Simulation summary

With r2SCAN meta-GGA, we obtain for Al$_{6}$CuIr$_{3}$ [P3m1] (ε$_{biax}$ = -2% in the (0001) plane) an ε$_{⊥}$ (normal to the (0001) plane) of 1.438 %.

Calculations on B27 CuY with r2SCAN meta-GGA yield a 400–700 nm absorption cross section per volume of a sphere in water in the small-particle limit of 25 μm²/μm³ and a 700–1350 nm absorption cross section per volume of a sphere in water in the small-particle limit of 5.8 μm²/μm³.

Calculations on AgY$_{2}$Mg [Fm-3m] with DFT (PBEsol) yield a θ$_{D}$ from the mean sound velocity of 245.8 K.

Calculations on a Lu$_{3}$Si$_{5}$/CdTe(110) stack with r²SCAN with HSE06 band edges (remark: this method failed a lab check: a barrier's change between two contacts on one III–V crystal; this method failed a lab check: a barrier's change between two nitrides or other such compounds on Si or Ge) yield a Schottky barrier height for electrons of 0.13 eV and a Schottky barrier height for holes of 1.12 eV.

Calculations on Ag$_{2}$TeS$_{3}$ [C2/c] with r2SCAN meta-GGA yield a density of states at the Fermi energy of 0.033 per eV per atom.

With r2SCAN meta-GGA, we obtain for indium replacing gallium (InGa) (site 3 of 4) in Ga$_{6}$PSb$_{5}$ [Pmm2] (1/24 substitution) a computed width of the largest electronic gap close to E$_{F}$ of 0.241 eV and a computed occupied-unoccupied gap of 0.241 eV.

Calculations on SnHfSr$_{2}$O$_{6}$ [P2$_{1}$/c] with r2SCAN meta-GGA (remark: without LO-TO splitting) yield a highest-frequency Γ mode without LO–TO splitting of 790 cm^-1.

Calculations on C$_{21}$H$_{12}$F$_{3}$NO$_{3}$ [P-1] with r²SCAN+rVV10 yield an atomic volume of 9.8 A^3/atom.

Calculations on the random-alloy phase of Al$_{3.5}$Co$_{0.5}$C$_{3}$ [R-3m] with r2SCAN meta-GGA yield a formation enthalpy of -0.05 eV atom⁻¹.

With r2SCAN meta-GGA, we obtain for Ba(O2)2 [C2/c] (remark: has imaginary modes) a most negative vibrational frequency of the lattice of -58 cm^-1.

With r²SCAN+rVV10, we obtain for LaBiS3 [P21/m] an elastic modulus c$_{11}$ of 94.6 GPa, an elastic modulus c$_{12}$ of 41.6 GPa, an elastic modulus c$_{13}$ of 50.3 GPa, an elastic modulus c$_{22}$ of 119 GPa, an elastic modulus c$_{23}$ of 45.1 GPa and an elastic modulus c$_{33}$ of 112 GPa.

With r²SCAN+rVV10, we obtain for Ga$_{4}$InSb$_{5}$ [Imm2] a computed band-gap energy of 0.22 eV.

Calculations on La2MnAl3 [R-3m] with r²SCAN+SOC yield a MCA constant of -0.23 MJ/m³, a magnetic anisotropy ΔE of -0.19 meV per magnetic atom and a spin-only saturation magnetization μ₀M_s of 0.34 T.

With r²SCAN with HSE06 band edges, we obtain for Pr on Na's site in Na5Hf2F13 [C2/m] (site 2a at 0 0 0) a zero-phonon line for hole capture in charge state +1 of 7.07 eV, a d$_{FC}$ (hole capture, initial charge state +1) of 1.87 eV, an avg. phonon energy (h⁺ capture at q = +1) of 42 meV, a lower bound on the electron–phonon coupling strength (Huang–Rhys S) for hole capture at defect charge +1 of 45.0, a ΔE$_{b}$ (classical, nonradiative hole capture, q = +1) of 3.59 eV and a free-to-bound emission peak (radiative hole capture, initial q = +1) of 5.19 eV.

With r²SCAN+U, we obtain for PbMnS$_{2}$O$_{8}$ [P4$_{3}$2$_{1}$2] a magnitude of m$_{s}$(Mn) with SOC of 4.30 μ_B.

Calculations on BaRaSe$_{2}$ [R-3m] with r2SCAN meta-GGA yield a lowest optical phonon frequency at Γ (imaginary shown as negative) of 62.22 cm^-1.